Within r²SCAN+rVV10, Rb2TlTeS [P21/m] is found to have a number of electrons in occupied 4p states per Rb atom of 6.0, a centre of gravity of the occupied Rb 4p states with respect to the Fermi energy of -11.70 eV, a number of electrons in occupied 6s states per Tl atom of 1.6, a centre of gravity of the occupied Tl 6s states with respect to the Fermi energy of -5.94 eV, a number of electrons in occupied 6p states per Tl atom of 1.6 and a number of electrons in occupied 5s states per Te atom of 1.8.
Ba₄CaO₁₅Zr₅ [P4/mmm, no. 123] was studied in r2SCAN, where its shear modulus μ equals 92.0 GPa, its modulus of elasticity equals 232 GPa, its Poisson's ratio equals 0.26, its crystal density equals 5.82 g/cm^3, its bulk modulus of elasticity equals 164 GPa and its universal elastic anisotropy (A_U) equals 0.25.
Within r²SCAN+rVV10, hexagonal WB₂(0001)/trigonal BaMg₂Sb₂(0001) is found to have a closest atomic contact across the interface of 2.79 angstrom and an interfacial dipole energy of 1.67 eV.
Within r²SCAN+rVV10, Zr2As5 [Cmcm] is found to have a Zr 4d partial density of states at the Fermi level per eV per Zr atom of 0.40, an As 4s partial density of states at the Fermi level per eV per As atom of 0.036 and an As 4p partial density of states at the Fermi level per eV per As atom of 0.29.
Within PET-MAD-S 1.6 (machine-learned potential), the Pb(Ga) defect in GaRu₅Ti₄ [P4/mmm, no. 123] (1 in 4) is found to have an energy of substitution of 2.33 eV.
Within HSE06, In₃Te₂ [R3̄m, no. 166] (remark: doubtful: it includes the strain energy of another functional's geometry) is found to have an enthalpy of formation of -0.30 eV per atom.
AuBa₂Pd₆Sb [C2/m, no. 12] was studied in r2SCAN, where its N(E_F) including spin-orbit coupling equals 0.33 per eV per atom.
Within RPBE, MgPd2Sb [Fm-3m] (compare: mixture) is found to have a volume calculated with the RPBE functional of 18.06 Å^3/atom and a ΔE_f (RPBE) of -0.581 eV per atom.
The Zn(Au) defect in As₂Au₃CsRb₂ [R3̄m, no. 166] (1 in 12) was studied in GAM, where its theoretical largest gap near E_F equals 1.192 eV and its theoretical gap between the highest occupied and lowest unoccupied levels equals 0.000 eV.
B₆Ca [Pm3̄m, no. 221] was studied in PBE0, where its theoretical band gap equals 1.05 eV. As measured, B6Ca (Pm-3m) has a band gap of 1.0 eV.
Ga₆YZr [P4/mmm, no. 123] was studied in r2SCAN, where its real part of the relative permittivity at 633 nm equals -4.6 and its imaginary part of the dielectric constant at a wavelength of 633 nm equals 31.
Cl₆CuNiTl₂ [I4/mmm, no. 139] was studied in r²SCAN+U, where its magnetization M equals 0.00 μ_B/atom.
The Pm(Zn) defect in Ga₂Se₄Zn [P4̄2m, no. 111] (in the growth that favours it most) was studied in r²SCAN with HSE06 band edges, where its ΔH_f (E_F = E_VBM + E_g/2) equals 1.61 eV.
Within r²SCAN + SOC, holes in Cd3ZnTe4 [I-42m] is found to have a peak thermoelectric power factor per relaxation time at 300 K of 5.7 ×10¹⁰ W/(m K² s), a peak thermoelectric power factor per relaxation time at 600 K of 16 ×10¹⁰ W/(m K² s) and a peak thermoelectric power factor per relaxation time at 900 K of 31 ×10¹⁰ W/(m K² s).
ZnBe2Te3 [Cmc21] was studied in r2SCAN, where its enthalpy of formation equals -0.49 eV per atom.
Be2CON2 [P63mc] was studied in r²SCAN+rVV10, where its theoretical band gap equals 3.17 eV.
CoGaMgRh [F4̄3m, no. 216] was studied in r2SCAN, where its number of electrons in occupied 3d states per Co atom equals 7.9, its centre of gravity of the occupied Co 3d states with respect to the Fermi energy equals -1.77 eV, its number of electrons in occupied 4d states per Rh atom equals 8.6, its centre of gravity of the occupied Rh 4d states with respect to the Fermi energy equals -2.55 eV, its number of electrons in occupied 4s states per Ga atom equals 1.3 and its centre of gravity of the occupied Ga 4s states with respect to the Fermi energy equals -7.30 eV.
Cl₆Cu₃O₁₂Te₄Yb₃ [P2/c, no. 13] was studied in HSE06, where its theoretical minimum direct energy gap equals 1.85 eV.
BaSn2 [P-3m1] was studied in r²SCAN + SOC (remark: The undoped crystal's own electrons and holes change the coefficient by 10 μV/K or more up to 10¹⁹ per cm³ at 300 K, up to 10²⁰ at 600 K and up to 10²⁰ at 900 K, and the second set's often at heavier doping and lower temperature too. Those values, of which some even have their sign reversed, hang on the overlap, and on giving electrons and holes the same relaxation time. r2SCAN can close a real gap. HSE06 gives these bands no gap), where its intrinsic σ/τ at 300 K equals 5.8 ×10¹⁸ per Ω m s, its intrinsic σ/τ at 600 K equals 13 ×10¹⁸ per Ω m s and its intrinsic σ/τ at 900 K equals 21 ×10¹⁸ per Ω m s.
amorphous Sn₆Se₉₄ was studied in r²SCAN+rVV10 (remark: a learned potential made the glass), where its harmonic specific heat at 100 K equals 0.224 J g⁻¹ K⁻¹, its harmonic specific heat at 150 K equals 0.261 J g⁻¹ K⁻¹, its harmonic specific heat at 200 K equals 0.278 J g⁻¹ K⁻¹, its harmonic specific heat at 250 K equals 0.288 J g⁻¹ K⁻¹, its harmonic specific heat at 300 K equals 0.293 J g⁻¹ K⁻¹ and its harmonic specific heat at 400 K equals 0.299 J g⁻¹ K⁻¹.
AlIn₂ [C2/c, no. 15] was studied in r2SCAN, where its Im ε_inter at ħω = 3 eV equals 5.2 and its Im ε_inter at ħω = 5 eV equals 0.99.
Br₆Na₃Sc [P3̄1c, no. 163] was studied in r²SCAN+rVV10, where its principal EFG component V_zz at the Sc site equals -0.29 ×10²¹ V/m², its EFG asymmetry parameter η at the Sc site equals 0.00, its Sc quadrupolar coupling constant C_Q (absolute value) equals 1.54 MHz, its highest-frequency Sc NQR line equals 0.330 MHz, its principal EFG component V_zz at the Br site equals 10.9 ×10²¹ V/m² and its EFG asymmetry parameter η at the Br site equals 0.42.
Within dielectric-dependent PBE0, an amorphous Al₀.₉B₀.₁O₁.₅ gate dielectric on GaN (remark: a learned potential made the glass) is found to have a theoretical forbidden gap width of the dielectric of 7.37 eV.
Within r2SCAN, Al₄La₂Pt₃Zn [P4̄m2, no. 115] is found to have an electronic DOS at the Fermi energy of 0.70 per eV per atom.
Within r2SCAN, CoRbS₃Zr [P2₁/m, no. 11] is found to have a b-axis hole mass m_h,b of 2.2 m0, an effective hole mass along a direction tilted 19° from the normal to the a–b plane of 29 m0 and a hole eff. mass (19° from a) of 35 m0.
Within r2SCAN, BeMgSe₂ [Cm, no. 8] (at 300 K) is found to have a phonon thermal conductivity of 18 W/m-K, an isotopically pure lattice thermal conductivity of 20 W/m-K, a lattice thermal conductivity at a crystallite size of 100 nm of 8.9 W/m-K, a phonon thermal diffusivity of 11 mm²/s, an isochoric volumetric heat capacity of 1.68 MJ/(m³ K) and a heat-capacity-weighted mean anharmonic linewidth relative to frequency (%) of 0.74.
Within HSE06, Na₄O₈PaPd₃ [C2/m, no. 12] is found to have a theoretical band gap of 0.00 eV.
Within r2SCAN, LaPd6B [R-3m] is found to have an enthalpy of formation of -0.47 eV per atom.
Within r²SCAN+rVV10, C₂H₈AsNO₃ [P2₁, no. 4] is found to have an energy offset between the first and second valence bands of 0.00 eV.
Within r2SCAN, F₃NaPb [R3c, no. 161] is found to have an average volume per atom of 15.8 Å^3/atom.
Within r²SCAN+U, MoO₄Sr₂ [Pbca, no. 61] is found to have an electron effective mass along [010] of 1.6 m0, a m_e* along c of 5.0 m0 and an electron effective mass along a of 5.0 m0.
Within r2SCAN, AlIn₃La₃ [C2/m, no. 12] is found to have an electronic DOS at the Fermi energy of 0.51 per eV per atom.